Crystal & Space group & System & Theory & Calculated band gap E$_g$ [eV] & measured \\
\hline
Li1 Lu1 O2 & Pnma & - & HSE06 & 6.12 & - \\
GeSiO4 & Cmmm & +1.5% uniaxial strain along [100] & mBJ & 4.69 & - \\
Ni1 Si1 & Pmmn & - & WC & 0.00 & Ni1 Si1 (Pnma): band gap = 0 eV (metallic, no gap) \\
wurtzite ZnSe & P6$_3$mc & under an applied pressure of 0.5 GPa & HSE06@PBE & 2.46 & ZnSe (wurtzite, P63mc) at ambient pressure: band gap = 2.8 eV (0 K, direct) \\
Hf1 Ir1 Sn1 & F$\bar{4}$3m & - & r2SCAN & 0.00 & - \\
sudburyite (PdSb) & P6$_3$/mmc & +2% (0001) biaxial strain & LDA & 0.00 & unstrained PdSb (B8_1, P63/mmc): band gap = 0 eV (a metal, no gap) \\
F6 N1 S2 Sb1 & C2/m & - & r2SCAN+D4 & 2.77 & - \\
Al2 As3 B1 & I$\bar{4}$m2 & - & HSE06 & 1.50 & - \\